Computed values

## RuFeSi (space group Cmcm)
r²SCAN results
net magnetic moment: 2.77 μB per formula unit

## NiBi (space group Ibam)
r2SCAN+rVV10 results
remark: the magnetic order is undecided
magnetic moment: 0.00 μB/formula unit

## KB₃P₄ (space group P4̄2₁m)
r2SCAN+rVV10 results
total spin moment: 0.00 μB/formula unit

## ZnHfN (space group I4/mmm)
r²SCAN results
total spin moment: 0.00 μB per formula unit